DFT (r2SCAN) run on strontium ruthenium oxide SrRu2O6 (space group P-31m), (10-10) surface, top layer 2 O, then Ru, from the bulk band edges finished: surface IP = 6.77 eV
DFT (r2SCAN) run on KScS2O8 (space group P-3m1) finished: percentage change in lattice constant a for a volume change of 1% = 0.08, Δc/c (%) per 1% ΔV/V = 0.83
DFT (r2SCAN) run on SrPt4In6 intermetallic (space group I-42m) finished: average volume of strontium atoms by Bader partitioning = 19.2 Å³, average volume of platinum atoms by Bader partitioning = 24.7 Å³, average volume of indium atoms by Bader partitioning = 21.7 Å³
PBE0 run on ordered Hf0.5Zr0.5O2 (space group Pc), substitutional strontium on the hafnium site complexed with substitutional gallium on the hafnium site, ordered alloy phase (remark: the host may rearrange around Ga_Hf–Sr_Hf(0); the host may rearrange around Ga_Hf–Sr_Hf(-1)) finished: (0/1-) level relative to the valence band maximum = 1.11 eV